Computed values

Formula  Space group  Theory  Result
AlMo  C2/m  HSEsol  mean atomic volume 14.8 Å3/atom
In₂HfO₅  P3̄m1  DFT-r2SCAN  formation enthalpy -2.34 eV per atom